crystal	symmetry	system	theory	remark	result
Sc$_2$CoIr$_5$B$_2$(100) surface	No. 127	no spin	r²SCAN	-	surface energy 2.5 J/m2
HgGa$_2$Se$_2$	No. 166	mobile electrons	HSE06 + spin-orbit coupling	-	Seebeck coefficient at 300 K (doping 1e+18 per cm³) -442 μV/K; Seebeck coefficient at 300 K (doping 1e+19 per cm³) -249 μV/K; Seebeck coefficient at 300 K (doping 1e+20 per cm³) -96 μV/K; Seebeck coefficient at 300 K (doping 1e+21 per cm³) -34 μV/K
interstitial F at the NiGe(001)/Ge(001) interface	-	1.03×10¹⁴ per cm²	HSE	another sort of site lies lower; the Fermi level reaches a band edge; a coarse k-mesh; an idealized interface; the same calculation in r2SCAN failed its lab check	shift of the electron barrier (doped less clean) 0.02 eV
Sr$_4$TlSb$_3$O	No. 140	-	r2SCAN+rVV10	-	electrons per atom (filled shells, Sb 5p) 4.3; band centre from the Fermi level (filled shells, Sb 5p) -2.62 eV; electrons per atom (filled shells, O 2p) 5.4; band centre from the Fermi level (filled shells, O 2p) -4.06 eV
CrCo4Ga3	P4/mmm	at 8 GPa	PBEsol+DMFT	-	largest lasting moment of a d shell in the paramagnet 1.679 μB; largest instantaneous moment of a d shell 2.519 μB
ordered ZrI$_{2.5}$Br$_{0.5}$	No. 38	on the lattice of Zr2I5Cl	HSE06+D3(BJ)	doubtful: a control may not isolate what it is meant to, or may not be quite as described	computed band gap 0.6 eV
Cu$_3$Ag	No. 15	-	r²SCAN	-	plasma frequency 8.37 eV; rms Fermi velocity 11.2 ×10⁵ m/s; resistivity times mean free path 8.09 ×10⁻¹⁶ Ω m²; lowest plasma frequency 8.12 eV; highest plasma frequency 8.77 eV; resistivity times mean free path along best axis 7.31 ×10⁻¹⁶ Ω m²
Cs$_2$Ag$_2$Br$_5$	No. 123	-	r2SCAN+rVV10	-	volume 34 Å³/atom
SrRuO$_4$(101) surface	No. 88	O-terminated, with O, Ru and O beneath, from the bulk band edges	HSE	-	surface ionization energy 7.9 eV
BaBi$_2$F$_{12}$	No. 1	-	r2SCAN+rVV10	-	gap slope with pressure -2.6 meV/GPa; computed gap slope with log volume 0.06 eV; computed least direct gap slope with log volume -0.27 eV; hydrostatic bulk modulus 21.5 GPa
LaPdAsO	P4/nmm	(001) surface, ending in La over 2 O	r²SCAN	-	work function 3.1 eV
W3MoSe8	P-6m2	-	HSE06 + spin-orbit coupling	-	undoped Seebeck coefficient (600 K) -131 μV/K; undoped Seebeck coefficient (900 K) -28 μV/K
scheelite-type yttrium orthovanadate	No. 88	$\mathrm{F_{O}}$	r2SCAN with HSE06 band edges	-	unpaired electrons (charge +1) 0.00; unpaired electrons (charge 0) 1
BaSr3Ir2	C2/m	-	r2SCAN+rVV10	-	resistivity times mean free path along worst axis 68.0 ×10⁻¹⁶ Ω m²; spin polarisation of current -7 %
sodium lutetium germanate	No. 62	-	r²SCAN	-	nearest neighbours (Ge–O) 1.73 Å; nearest neighbours (Lu–O) 2.17 Å; nearest neighbours (Na–O) 2.33 Å
CrCoPt$_2$	No. 123	-	r²SCAN	-	electrons per atom (filled shells, Cr 3d) 4.9; band centre from the Fermi level (filled shells, Cr 3d) -2.43 eV; electrons per atom (filled shells, Co 3d) 7.6; band centre from the Fermi level (filled shells, Co 3d) -2.74 eV; electrons per atom (filled shells, Pt 5d) 9.0; band centre from the Fermi level (filled shells, Pt 5d) -3.99 eV